First-principles data

Sc₄Ag₃In [R3̄m] by r2SCAN -> mean Bader effective charge QB of Sc 1.51 e, mean Bader effective charge QB of Ag -1.55 e, mean Bader effective charge QB of In -1.39 e
iridium(IV) selenide [C2/m] by r2SCAN -> mean Bader effective charge QB of Ir 0.22 e, mean Bader effective charge QB of Se -0.11 e
Fe₅Rh [C2/m] by r2SCAN -> mean Bader effective charge QB of Fe 0.16 e, mean Bader effective charge QB of Rh -0.78 e
Cu₄GeP₈ [I4₁/a] by r2SCAN -> mean Bader effective charge QB of Cu 0.30 e, mean Bader effective charge QB of Ge 0.75 e, mean Bader effective charge QB of P -0.25 e
Cs₂CaIBr₃ [Immm] by r2SCAN+rVV10 -> mean Bader effective charge QB of Cs 0.86 e, mean Bader effective charge QB of Ca 1.53 e, mean Bader effective charge QB of I -0.77 e, mean Bader effective charge QB of Br -0.83 e
Cs₂NiCrS₄ [Fddd] by r2SCAN+rVV10 -> mean Bader effective charge QB of Cs 0.82 e, mean Bader effective charge QB of Ni 0.48 e, mean Bader effective charge QB of Cr 1.28 e, mean Bader effective charge QB of S -0.85 e
C8H12IN3 [P-1] by r2SCAN+rVV10 -> mean Bader effective charge QB of C 0.45 e, mean Bader effective charge QB of H 0.10 e, mean Bader effective charge QB of N -1.34 e, mean Bader effective charge QB of I -0.75 e
copper(I) antimonide [P6₃/mmc] by r2SCAN -> mean Bader effective charge QB of Cu 0.04 e, mean Bader effective charge QB of Sb -0.13 e
SrMo₄O₁₂ [Im3̄m] by r2SCAN+U -> mean Bader effective charge QB of Sr 1.64 e, mean Bader effective charge QB of Mo 2.84 e, mean Bader effective charge QB of O -1.08 e
Ag3CuF7 [Cc] by r2SCAN+U -> mean Bader effective charge QB of Ag 1.12 e, mean Bader effective charge QB of Cu 1.43 e, mean Bader effective charge QB of F -0.68 e
MgCuGa [Pnma] by r2SCAN -> mean Bader effective charge QB of Mg 1.58 e, mean Bader effective charge QB of Cu -1.08 e, mean Bader effective charge QB of Ga -0.51 e
CaSc₂Ni₃ [P4/mmm] by r2SCAN -> mean Bader effective charge QB of Ca 1.24 e, mean Bader effective charge QB of Sc 1.46 e, mean Bader effective charge QB of Ni -1.39 e
Ca₂ScZn₃ [Cmmm] by r2SCAN -> mean Bader effective charge QB of Ca 1.29 e, mean Bader effective charge QB of Sc 1.42 e, mean Bader effective charge QB of Zn -1.33 e
Na₂Pb₃S₄ [C2/m] by r2SCAN+rVV10 -> mean Bader effective charge QB of Na 0.84 e, mean Bader effective charge QB of Pb 1.01 e, mean Bader effective charge QB of S -1.18 e
C6H6LiNO4 [P21/c] by r2SCAN+rVV10 -> mean Bader effective charge QB of Li 0.90 e, mean Bader effective charge QB of C 0.44 e, mean Bader effective charge QB of O -1.16 e, mean Bader effective charge QB of N -0.73 e, mean Bader effective charge QB of H 0.30 e
Na₃Cd₂PaS₆ [C2/m] by r2SCAN -> mean Bader effective charge QB of Na 0.86 e, mean Bader effective charge QB of Cd 1.02 e, mean Bader effective charge QB of Pa 2.39 e, mean Bader effective charge QB of S -1.17 e
yttrium carbonate fluoride [P6̄2m] by r2SCAN -> mean Bader effective charge QB of Y 2.40 e, mean Bader effective charge QB of C 2.40 e, mean Bader effective charge QB of O -1.33 e, mean Bader effective charge QB of F -0.81 e
K₂LiGaBi₂ [Ibam] by r2SCAN+rVV10 -> mean Bader effective charge QB of K 0.74 e, mean Bader effective charge QB of Li 0.86 e, mean Bader effective charge QB of Ga 0.20 e, mean Bader effective charge QB of Bi -1.27 e
ZrRu₄Ga₃ [R3̄m] by r2SCAN -> mean Bader effective charge QB of Zr 1.63 e, mean Bader effective charge QB of Ru -0.70 e, mean Bader effective charge QB of Ga 0.39 e
NbVWMo₃ [P2₁/m] by r2SCAN -> mean Bader effective charge QB of Nb 0.34 e, mean Bader effective charge QB of V 0.61 e, mean Bader effective charge QB of W -0.29 e, mean Bader effective charge QB of Mo -0.22 e
Ba2Au3SnGe4 [P-4m2] by r2SCAN -> mean Bader effective charge QB of Ba 1.30 e, mean Bader effective charge QB of Au -0.85 e, mean Bader effective charge QB of Sn 0.16 e, mean Bader effective charge QB of Ge -0.05 e
Au8Al2Ge [C2/m] by r2SCAN -> mean Bader effective charge QB of Au -0.56 e, mean Bader effective charge QB of Al 1.99 e, mean Bader effective charge QB of Ge 0.50 e
MgInSi [P2₁/m] by r2SCAN -> mean Bader effective charge QB of Mg 1.56 e, mean Bader effective charge QB of In -0.48 e, mean Bader effective charge QB of Si -1.08 e
La₃Ir₂Cu₃ [Cmcm] by r2SCAN -> mean Bader effective charge QB of La 1.49 e, mean Bader effective charge QB of Ir -1.51 e, mean Bader effective charge QB of Cu -0.48 e